Simulation summary

[r²SCAN] Sc4AlN3 [No. 194]: formation energy = -1.73 eV/atom
[r²SCAN] Mg2HfZn9 [No. 166]: bulk modulus = 94 GPa
[r²SCAN] Mn3Co20B6 [Fm-3m]: elastic constant (C11) = 324 GPa, elastic constant (C12) = 138 GPa, elastic constant (C44) = 118 GPa
[r²SCAN] LuAgSn [No. 189], (10-10) surface plane, half a plane of LuAgSn termination above Ag: surface energy = 1.23 J/m2
[r²SCAN] CuAu5Zn8 [No. 82]: field gradient Vzz (Cu) = -2.10 ×10²¹ V/m², field gradient's asymmetry (Cu) = 0.00, quadrupole coupling size (Cu) = 11.2 MHz, highest NQR line (Cu) = 5.58 MHz
[r²SCAN] Mg3(BO3)(OH)3 [P63/m]: bulk modulus = 114 GPa
[r²SCAN] magnesium oxalate [No. 14]: electron density of states mass = 3.4 m_e, effective density of conduction states at 300 K = 1.6e+20 per cm³, distance to the next conduction band = 0.58 eV, hole mass = 2.3 m_e, hole density of states mass = 2.3 m_e, effective density of valence states at 300 K = 8.7e+19 per cm³
[r²SCAN] Np2Pd2In [No. 127]: electrons per atom (filled shells, Np 6d) = 2.3, band centre from the Fermi level (filled shells, Np 6d) = -2.58 eV, electrons per atom (filled shells, Np 5f) = 4.1, band centre from the Fermi level (filled shells, Np 5f) = -0.92 eV, electrons per atom (filled shells, Pd 4d) = 9.2, band centre from the Fermi level (filled shells, Pd 4d) = -3.62 eV
[r²SCAN] Pd6AlSn [P4/mmm]: nearest neighbours (Pd–Al) = 2.73 Å, nearest neighbours (Pd–Pd) = 2.73 Å, nearest neighbours (Pd–Sn) = 2.79 Å
[r2SCAN+SOC] Ag2In2SiSe6 [No. 9] (remark: The undoped crystal's own electrons and holes change the coefficient by 10 μV/K or more up to 10¹⁸ per cm³ at 900 K, and the second set's often at heavier doping and lower temperature too. Those values hang on the gap, and on giving electrons and holes the same relaxation time. r2SCAN usually makes a gap too narrow. HSE06 gives these bands a gap of 1.41 eV): undoped carriers of each sign (600 K) = 5.3e+15 per cm³, undoped carriers of each sign (900 K) = 2.1e+17 per cm³
[r2SCAN+U] Sc6PuO12 [No. 148]: electrons per atom (filled shells, O 2p) = 4.8, band centre from the valence band top (filled shells, O 2p) = -2.51 eV
[r²SCAN] KLaSi(CN2)4 [No. 18]: rms displacement at 298 K (N, a) = 0.157 Å, rms displacement at 298 K (N, b) = 0.122 Å, rms displacement at 298 K (N, c) = 0.133 Å